At the r²SCAN+rVV10 level, In2Sn2Bi (P-3m1) shows a width of hyperbolic range of 0.00 eV and a mean interband ε2 from 800 to 2500 nm of 92.

According to HLE17, mu-Co7Mo6 has a density of states within about 0.4 eV of the Fermi level of 1.209 states/eV per atom, a spin polarisation near the Fermi level of -23.60 % and a largest spin moment on one atom of 1.747 μB.

At the MACE-MPA-0 (machine-learned potential) level, cubic SnAlTa6 (Pm-3) shows a longitudinal speed of sound in a polycrystal of 4.406 km/s, a transverse speed of sound in a polycrystal of 2.234 km/s and an elastic Debye temperature of 284.4 K.

According to r²SCAN, tetragonal Pd5MgSb (P4/mmm) has a volume of 16.8 Å³/atom.

At the r²SCAN level, BaZnOSe (Cmcm) shows a static dielectric constant of 19.0.

At the PET-OMat-S (machine-learned potential) level, monoclinic BiRuSe (P21/c) shows a lowest optical phonon at the zone centre (negative if imaginary) of 69.20 cm⁻¹, a mean lattice thermal conductivity at 300 K of 9.297 W/(m K) and a mean lattice thermal conductivity at 300 K with a single isotope of each element of 9.450 W/(m K).

At the r²SCAN level, tetragonal Zn4PtPd3La2 (P-4m2) shows a resistivity times mean free path along worst axis of 21.3 ×10⁻¹⁶ Ω m².

According to r²SCAN, AuV2S4 (Imm2) has a gap slope with pressure of -2.8 meV/GPa, a theoretical gap slope with log volume of 0.16 eV, a theoretical least direct gap slope with log volume of 2.44 eV, a log moment slope with log volume of 3.35 and a hydrostatic bulk modulus of 57.7 GPa.

At the r²SCAN+rVV10 shifted to the HSE06 gap level, rhombohedral TbCsS2 (R-3m) shows a refractive index at 589 nm (across c) of 2.30 and a refractive index at 589 nm (along c) of 2.23.

At the LDA level, Fe7Al (I4/mmm) (+1.2% biaxial strain in the (001) plane) shows a density of states within about 0.2 eV of the Fermi level of 1.015 states/eV per atom, a spin polarisation near the Fermi level of 28.27 %, a largest spin moment on one atom of 2.198 μB, a magnetocrystalline anisotropy (positive for an easy axis) of -0.034 meV/atom, a magnetocrystalline anisotropy per volume (positive for an easy axis) of -0.509 MJ/m³ and an orbital moment of the most magnetic element of 0.038 μB.

At the r²SCAN, harmonic level, tetragonal In2Ba3O5F2 (I4/mmm) shows a lowest optical phonon at Γ (negative if imaginary) by r2SCAN of 51 cm⁻¹, a highest phonon at Γ without the LO shift by r2SCAN of 684 cm⁻¹, a lowest phonon among the waves that double the cell (negative if imaginary) by r2SCAN of -53 cm⁻¹, a most imaginary phonon (negative, or 0 if there is none) by r2SCAN of -53 cm⁻¹ and a top of the phonon spectrum by r2SCAN of 705 cm⁻¹.

According to r²SCAN, Y2Fe15Co2 (R-3m) has a magnetisation of 1.88 T and a spin polarisation at Fermi level of -45 %.

According to r²SCAN+rVV10, monoclinic HfCuRbSe3 (P21/m) has an electrons per atom (filled shells, Rb 4p) of 6.0, a band centre from the valence band top (filled shells, Rb 4p) of -11.64 eV, an electrons per atom (filled shells, Cu 3d) of 9.7, a band centre from the valence band top (filled shells, Cu 3d) of -2.44 eV, an electrons per atom (filled shells, Hf 5d) of 2.7 and an electrons per atom (filled shells, Se 4p) of 4.8.

At the r²SCAN level, tetragonal In2Pt2La (I4/mmm) shows a wavelength (dip in reflectance) of 550 nm and a reflectance (dip in reflectance) of 36 %.

According to r²SCAN+U, monoclinic Ti4Sc2O9 (Cc) has a bulk over shear modulus of 2.50, a longitudinal sound speed of 8.35 km/s, a transverse sound speed of 4.27 km/s, a mean sound speed of 4.78 km/s, a Debye temperature of 637 K and a minimum lattice thermal conductivity of 1.9 W/(m K).

According to r²SCAN+rVV10 with HSE06 band edges, a film of MoS2(0001) [R3m] on ZnAl2O4(111) [Fd-3m] has a valence offset (film less substrate) of 0.270 eV and a conduction offset (film less substrate) of -4.36 eV.